Calculated properties

| compound | space group | method | result |
|---|---|---|---|
| Y2IrAu | P4/mmm | r2SCAN | unscreened plasma energy of free electrons 6.17 eV; least unscreened plasma energy over polarisations 6.07 eV; lowest plasmon 12.13 eV; plasmonic quality −ε1/ε2 at 633 nm 0.44; sunlight absorbed by an opaque piece 38 %; daylight through a 10 nm film 48 % |
| ZnIn4Ga | #97 | r2SCAN | unscreened plasma energy of free electrons 8.42 eV; lowest plasmon 11.51 eV; plasmonic quality −ε1/ε2 at 633 nm 2.3; sunlight absorbed by an opaque piece 10 %; daylight through a 10 nm film 12 %; width of hyperbolic range 0.00 eV |
| ScZr | #62 | r2SCAN | unscreened plasma energy of free electrons 2.77 eV; least unscreened plasma energy over polarisations 2.27 eV; lowest plasmon 8.55 eV; sunlight absorbed by an opaque piece 41 %; daylight through a 10 nm film 20 %; width of hyperbolic range 0.00 eV |
| ScInSn | #14 | r2SCAN | unscreened plasma energy of free electrons 3.27 eV; least unscreened plasma energy over polarisations 2.97 eV; lowest plasmon 13.27 eV; plasmonic quality −ε1/ε2 at 633 nm 0.08; sunlight absorbed by an opaque piece 37 %; daylight through a 10 nm film 15 % |
| RhPt6Al | #123 | r2SCAN | unscreened plasma energy of free electrons 5.13 eV; least unscreened plasma energy over polarisations 4.55 eV; plasmonic quality −ε1/ε2 at 633 nm 0.40; sunlight absorbed by an opaque piece 29 %; daylight through a 10 nm film 16 %; width of hyperbolic range 0.00 eV |
| Sc2MgPd | P4/mmm | r2SCAN | unscreened plasma energy of free electrons 3.81 eV; least unscreened plasma energy over polarisations 3.39 eV; lowest plasmon 11.71 eV; plasmonic quality −ε1/ε2 at 633 nm 0.24; sunlight absorbed by an opaque piece 42 %; daylight through a 10 nm film 35 % |
| PdCu3Al2 | Fddd | r2SCAN | unscreened plasma energy of free electrons 6.55 eV; least unscreened plasma energy over polarisations 5.62 eV; lowest plasmon 17.12 eV; plasmonic quality −ε1/ε2 at 633 nm 1.0; sunlight absorbed by an opaque piece 30 %; daylight through a 10 nm film 39 % |
| LaTcRhSi2 | #119 | r2SCAN | unscreened plasma energy of free electrons 3.58 eV; least unscreened plasma energy over polarisations 2.84 eV; lowest plasmon 15.50 eV; sunlight absorbed by an opaque piece 50 %; daylight through a 10 nm film 24 %; width of hyperbolic range 0.00 eV |
| Y3ScIn12 | #123 | r2SCAN | unscreened plasma energy of free electrons 5.93 eV; least unscreened plasma energy over polarisations 5.85 eV; lowest plasmon 12.17 eV; plasmonic quality −ε1/ε2 at 633 nm 0.58; sunlight absorbed by an opaque piece 29 %; daylight through a 10 nm film 17 % |
| LaPd4In2Al | #166 | r2SCAN | unscreened plasma energy of free electrons 5.30 eV; least unscreened plasma energy over polarisations 3.74 eV; lowest plasmon 11.31 eV; plasmonic quality −ε1/ε2 at 633 nm 1.3; sunlight absorbed by an opaque piece 32 %; daylight through a 10 nm film 49 % |
| Ni7GaP2 | I4/mmm | r2SCAN | unscreened plasma energy of free electrons 4.00 eV; least unscreened plasma energy over polarisations 3.69 eV; lowest plasmon 20.36 eV; plasmonic quality −ε1/ε2 at 633 nm 0.38; sunlight absorbed by an opaque piece 38 %; daylight through a 10 nm film 26 % |
| FePd5Au2 | #139 | r2SCAN | unscreened plasma energy of free electrons 5.17 eV; least unscreened plasma energy over polarisations 4.93 eV; plasmonic quality −ε1/ε2 at 633 nm 0.52; sunlight absorbed by an opaque piece 31 %; daylight through a 10 nm film 24 %; width of hyperbolic range 0.00 eV |
| Zn5Al | #65 | r2SCAN | unscreened plasma energy of free electrons 11.42 eV; least unscreened plasma energy over polarisations 11.09 eV; lowest plasmon 12.84 eV; plasmonic quality −ε1/ε2 at 633 nm 6.9; sunlight absorbed by an opaque piece 9 %; daylight through a 10 nm film 26 % |
| ThPu2C2 | R-3m | r2SCAN | unscreened plasma energy of free electrons 1.28 eV; least unscreened plasma energy over polarisations 0.27 eV; lowest plasmon 14.29 eV; sunlight absorbed by an opaque piece 50 %; daylight through a 10 nm film 33 %; width of hyperbolic range 0.00 eV |
| Ca2Pt2Al3 | #12 | r2SCAN | unscreened plasma energy of free electrons 4.28 eV; least unscreened plasma energy over polarisations 3.06 eV; lowest plasmon 13.85 eV; plasmonic quality −ε1/ε2 at 633 nm 0.31; sunlight absorbed by an opaque piece 43 %; daylight through a 10 nm film 35 % |
| Nb4C3N | #13 | r2SCAN | unscreened plasma energy of free electrons 5.16 eV; least unscreened plasma energy over polarisations 4.64 eV; lowest plasmon 18.11 eV; plasmonic quality −ε1/ε2 at 633 nm 0.92; sunlight absorbed by an opaque piece 34 %; daylight through a 10 nm film 36 % |
| ZrPdGa2 | Cmcm | r2SCAN | unscreened plasma energy of free electrons 4.04 eV; least unscreened plasma energy over polarisations 3.30 eV; lowest plasmon 14.55 eV; sunlight absorbed by an opaque piece 46 %; daylight through a 10 nm film 22 %; width of hyperbolic range 0.00 eV |
| Y5Sb4S | I4/m | r²SCAN+rVV10 | unscreened plasma energy of free electrons 3.21 eV; lowest plasmon 0.89 eV; width of clear window above plasmon 0.00 eV; sunlight absorbed by an opaque piece 62 %; daylight through a 10 nm film 38 %; width of hyperbolic range 0.00 eV |
| Y3Mg2Pd4 | C2/m | r2SCAN | unscreened plasma energy of free electrons 3.52 eV; least unscreened plasma energy over polarisations 2.52 eV; lowest plasmon 9.26 eV; plasmonic quality −ε1/ε2 at 633 nm 0.48; sunlight absorbed by an opaque piece 38 %; daylight through a 10 nm film 39 % |
| YSc2MgPt4 | R-3m | r2SCAN | unscreened plasma energy of free electrons 5.19 eV; least unscreened plasma energy over polarisations 4.98 eV; lowest plasmon 11.98 eV; plasmonic quality −ε1/ε2 at 633 nm 0.70; sunlight absorbed by an opaque piece 33 %; daylight through a 10 nm film 38 % |
| Ta3WMo8 | #71 | r2SCAN | unscreened plasma energy of free electrons 6.41 eV; least unscreened plasma energy over polarisations 6.18 eV; lowest plasmon 10.83 eV; plasmonic quality −ε1/ε2 at 633 nm 0.02; sunlight absorbed by an opaque piece 35 %; daylight through a 10 nm film 17 % |
| HfPt2Ag | #123 | r2SCAN | unscreened plasma energy of free electrons 5.08 eV; least unscreened plasma energy over polarisations 3.73 eV; sunlight absorbed by an opaque piece 49 %; daylight through a 10 nm film 17 %; width of hyperbolic range 0.16 eV; mean interband ε2 from 800 to 2500 nm 9.5 |
| ScPd4CuGa2 | #123 | r2SCAN | unscreened plasma energy of free electrons 5.37 eV; least unscreened plasma energy over polarisations 4.23 eV; lowest plasmon 12.85 eV; sunlight absorbed by an opaque piece 41 %; daylight through a 10 nm film 28 %; width of hyperbolic range 0.00 eV |
| ScAu5Zn4 | #123 | r2SCAN | unscreened plasma energy of free electrons 6.89 eV; least unscreened plasma energy over polarisations 5.39 eV; lowest plasmon 11.72 eV; plasmonic quality −ε1/ε2 at 633 nm 0.89; sunlight absorbed by an opaque piece 23 %; daylight through a 10 nm film 32 % |